Simulation summary

trigonal Al1 Cu1 O2 (space group P3m1, #156) / GGA-PBE / formation energy -1.60 eV/atom
rhombohedral Cu1 Rb1 S4 Zn3 (space group R3m, #160) / HSEsol / formation energy -0.91 eV/atom
NaMnSe2 (space group P3m1) / r2SCAN meta-GGA / formation energy -0.83 eV/atom
cubic Br6 Hg1 Tl4 (space group Im-3m, #229) / r²SCAN+rVV10 / formation energy -0.77 eV/atom